Calculations on NaScAs2O7 in C2 with DFT (r2SCAN) yield a mean Bader charge (Na) of 0.90 e, a mean Bader charge (Sc) of 2.20 e, a mean Bader charge (As) of 2.88 e and a mean Bader charge (O) of -1.27 e.
Calculations on PuTmBaO₆ in P-31c with DFT (r2SCAN) yield a net moment without 4f moments of 1 μB per formula unit and a magnetisation without 4f moments of 0.075 T.
Calculations on the (0001) surface of AgSbTeO6 in P-31c (ending in half a plane of Ag over 3 O, from the bulk band edges) with hybrid DFT (HSE06) yield a surface electron affinity of 4.83 eV.
With DFT (r2SCAN), we obtain for Bi₅La₃O₁₂ in I-43m a mean on site force constant (La) of 184 N/m, a mean on site force constant (Bi) of 267 N/m and a mean on site force constant (O) of 146 N/m.
With r2SCAN+rVV10, we obtain for C₈H₉NO₄S in P-1 an electron density of states mass of 7.4 m_e, an effective density of conduction states at 300 K of 5.1e+20 per cm³, a distance to the next conduction band of 0.16 eV, a hole mass of 4.3 m_e, a hole density of states mass of 5.7 m_e and an effective density of valence states at 300 K of 3.4e+20 per cm³.
With DFT (r2SCAN), we obtain for ZrHfCN in R3m a resistivity times mean free path along worst axis of 11.0 ×10⁻¹⁶ Ω m².
With r2SCAN+rVV10, we obtain for a (102)-oriented ZnMoTi₂ surface in P4/mmm a work function of 4.51 eV.
Calculations on Zn₆NbMn in P4/mmm with SevenNet-l3i5 (machine-learned potential) yield a volume of 14.7 Å³/atom.
With r2SCAN with HSE06 band edges, we obtain for an O vacancy defect in Al₂BaGe₂O₈ feldspar (8f (0.05, 0.12, 0.99), growth conditions giving the lowest defect formation energy) (remark: further charges may be stable) a formation energy with Fermi level in mid gap of 1.51 eV.
Calculations on RuMg₂Na₂H₈ in Pbam with DFT (r2SCAN) yield a hole Frohlich coupling of 6.54 and a mean longitudinal polar phonon of 58 meV.
With DFT (r2SCAN), we obtain for Cu3Ag4 in I4mm a states at the Fermi level per eV per atom of its element (Cu 3d) of 0.087 and a states at the Fermi level per eV per atom of its element (Ag 4d) of 0.044.
Calculations on mobile holes (h⁺) in beta-divanadium pentoxide with HSE06 with spin–orbit coupling yield a Seebeck coefficient at 600 K (doping 1e+18 per cm³) of 810 μV/K, a Seebeck coefficient at 600 K (doping 1e+19 per cm³) of 612 μV/K, a Seebeck coefficient at 600 K (doping 1e+20 per cm³) of 414 μV/K and a Seebeck coefficient at 600 K (doping 1e+21 per cm³) of 222 μV/K.
With r2SCAN+rVV10, we obtain for C₉H₈ClN₉O₆ in P-1 an electron density of states mass of 7.1 m_e, an effective density of conduction states at 300 K of 4.8e+20 per cm³, a distance to the next conduction band of 0.00 eV, a hole mass of 12 m_e, a hole density of states mass of 10 m_e and an effective density of valence states at 300 K of 8.4e+20 per cm³.
With TM, we obtain for NaLiPo2Se2S2 in F222 (remark: doubtful: it includes the strain energy of another functional's geometry) an energy of mixing from NaPoSeS and LiPoSeS in the I-4m2 structure of 3.461 meV/atom.
Calculations on PdCuP₂O₇ in C2/c (absolute temperature 600 K) with DFT (r2SCAN) yield a lattice thermal conductivity (a) of 3.0 W/(m K), a lattice thermal conductivity (b) of 1.8 W/(m K) and a lattice thermal conductivity (c) of 2.4 W/(m K).
Calculations on amorphous Si68Al26Ca6 oxynitride with 45% N with r2SCAN+rVV10 (remark: a learned potential made the glass) yield a harmonic heat capacity (100 K) of 0.212 J/(g K), a harmonic heat capacity (150 K) of 0.368 J/(g K), a harmonic heat capacity (200 K) of 0.506 J/(g K), a harmonic heat capacity (250 K) of 0.624 J/(g K), a harmonic heat capacity (300 K) of 0.722 J/(g K) and a harmonic heat capacity (400 K) of 0.868 J/(g K).